Ho2NiB4O10 in P21/c by r²SCAN+U => site moments without 4f moments (Ni) 1.67 μB
barium thulium rhenium oxide Ba3Tm2ReO9 in P-3m1 by r2SCAN => site moments without 4f moments (Re) 0.44 μB